Compound  Symmetry  System  Method  Remark  Result
CaCoF5 (calcium cobalt fluoride)  C2/m  -  r2SCAN  -  highest spin magnetic moment among all atomic sites 3.219 Bohr magnetons
Ag2HgSnTe3S  Cm  F_Te center, 2a site (0.64, 0, 0.19), most favorable growth conditions for the defect  r2SCAN+rVV10 with HSE06 band edges  -  energy of formation for net charge +1 with the electron chemical potential at the VBM 0.92 eV; energy of formation for net charge 0 with the electron chemical potential at the VBM 1.47 eV; energy of formation for net charge -1 with the electron chemical potential at the VBM 2.25 eV
InSb-IV  Cmcm  -  PBEsol + spin-orbit coupling  -  ħω_p,a 6.8 eV; plasma frequency along the b axis 6.0 eV; plasma energy along the c axis 4.4 eV
Sn5S2Se2Te  R3m  fixed Pb5S2Se2Te cell  HISS  -  calculated energy gap 0.55 eV
NpP2BrO8  P-1  -  r2SCAN  -  local magnetic moment on Np 1.83 Bohr magnetons
Fm-3m ZrB12(100) on Cmc21 Cs2Se3(010)  -  -  r2SCAN+rVV10 with HSE06 band edges  this method failed a lab check: a barrier's change between two metals on one substrate  n-type barrier height 0.293 eV; p-type barrier height 1.35 eV
Sr2Zr7O16 (strontium zirconium oxide)  R-3  Al_Zr center, Wyckoff position 18f (0.0, 0.37, 0.89), at the chemical potential limit most favorable to the defect  r2SCAN with HSE06 band edges  -  energy of formation for net charge +2 with the electron chemical potential at the VBM 0.40 eV; energy of formation for net charge 0 with the electron chemical potential at the VBM 2.40 eV; energy of formation for net charge -1 with the electron chemical potential at the VBM 3.33 eV
FeCo(110) (Pm-3m) on a CaHCl(001) (P4/nmm) substrate  -  -  r2SCAN+rVV10  -  shortest film–substrate distance 2.68 Å; potential step due to the interface dipole 1.18 eV
SiGe  Pnnm  -  r2SCAN  -  G_Hill 63.08 GPa; isotropic Young's modulus in the Voigt–Reuss–Hill (VRH) scheme 151.5 GPa; Poisson's ratio ν_H in the Hill approximation 0.201; hardness (Vickers, empirical estimate) 9.524 GPa; aggregate compressional wave velocity V_P 6.554 km/s
intermetallic Pt3In2Bi  Cmcm  -  r2SCAN  metallic, and in good metals electrons carry most of the heat  ratio of bulk to shear moduli (K/G) 3.41; longitudinal wave speed c_L 3.63 km/s; transverse sound velocity 1.67 km/s; v_m 1.88 km/s; θ_Debye 203 K; minimum lattice contribution to the thermal conductivity 0.51 W/m-K
LaPd2Ga4  Pnma  -  r2SCAN  -  La 5d projected DOS at the Fermi level (states/eV per La atom) 0.57; La 4f projected DOS at the Fermi level (states/eV per La atom) 0.098; Pd 4d projected DOS at the Fermi level (states/eV per Pd atom) 0.17; Ga 4s projected DOS at the Fermi level (states/eV per Ga atom) 0.041; Ga 4p projected DOS at the Fermi level (states/eV per Ga atom) 0.29
m-ZrO2  -  Mg_Zr-Ge_Zr  r2SCAN  the host may rearrange around Ge_Zr–Mg_Zr(0)  metastable (0/-) level relative to the valence band maximum 0.93 eV
Sc2ZrB6  P6/mmm  -  r2SCAN  -  ρλ along the worst axis 19.0 ×10⁻¹⁶ Ω m²
FrNbF6 (francium niobium fluoride)  P4_2/mcm  -  r2SCAN shifted to the HSE06 gap + spin-orbit coupling  -  refractive index in the long-wavelength limit 1.48; optical permittivity ε_opt 2.19; n(589 nm) 1.49; static electronic birefringence 0.000; optical anisotropy Δn (589 nm) 0.000; Abbe's number 57
Ca3Au14Bi  P3m1  -  r2SCAN  -  d_NN(Au–Au) 2.75 Å; nearest-neighbour Ca–Au distance 3.20 Å; nearest-neighbour Au–Bi distance 3.26 Å
Ti2ZrMoSe8 (titanium zirconium molybdenum selenide)  -  nanosheet  PBEsol  -  work function Φ 5.27 eV